Calculated properties

## Ta₂PdPt₆ in No. 12
r²SCAN results
imaginary part of the dielectric constant due to interband transitions at 3 eV: 24
imaginary part of the dielectric constant due to interband transitions at 5 eV: 9.9

## CaAgSn₂ in No. 139
r²SCAN results
imaginary part of the dielectric constant due to interband transitions at 0.5 eV: 96
imaginary part of the dielectric constant due to interband transitions at 0.75 eV: 120
imaginary part of the dielectric constant due to interband transitions at 1 eV: 83
imaginary part of the dielectric constant due to interband transitions at 1.25 eV: 58
imaginary part of the dielectric constant due to interband transitions at 1.5 eV: 37
imaginary part of the dielectric constant due to interband transitions at 2 eV: 19